Calculated properties

tetragonal Pd4 S1 [P-42_1c], dilute oxygen at the sulfur position (OS)
functional: DFT-r2SCAN
dissolution enthalpy under solute-saturated conditions: 2.01 eV
misfit volume ΔV: -5.6 Å³ per solute atom

orthorhombic Nb1 P1 Ru1 [Pnma], dilute Cu solute
functional: DFT-r2SCAN
remark: it replaces Ru
dissolution enthalpy under solute-saturated conditions: 0.77 eV
misfit volume ΔV: -1.5 Å³ per solute atom

MnAuSb [F-43m], dilute Ge solute
functional: DFT-r2SCAN
remark: it replaces Sb
dissolution enthalpy under solute-saturated conditions: 0.00 eV
misfit volume ΔV: -8.6 Å³ per solute atom

cubic ZrN, dilute Si solute
functional: DFT-r2SCAN
remark: it replaces Zr
dissolution enthalpy under solute-saturated conditions: 3.37 eV
misfit volume ΔV: -6.5 Å³ per solute atom

gupeiite (Fe3Si), dilute P solute
functional: DFT-r2SCAN
remark: it replaces Si
dissolution enthalpy under solute-saturated conditions: 0.52 eV
misfit volume ΔV: -1.6 Å³ per solute atom

α-ZrSi, dilute Ga solute
functional: DFT-r2SCAN
remark: it replaces Si
dissolution enthalpy under solute-saturated conditions: -0.06 eV
misfit volume ΔV: 2.8 Å³ per solute atom

tetragonal Mn12 Tm1 [I-4m2], dilute Sn solute
functional: DFT-r2SCAN
remark: it replaces Mn
dissolution enthalpy under solute-saturated conditions: 1.35 eV
misfit volume ΔV: 8.2 Å³ per solute atom

rocksalt VN [Fm-3m], dilute Ru solute
functional: DFT-r2SCAN
remark: it replaces V
dissolution enthalpy under solute-saturated conditions: 2.66 eV
misfit volume ΔV: 2.5 Å³ per solute atom
impurity magnetic moment: 0.1 Bohr magnetons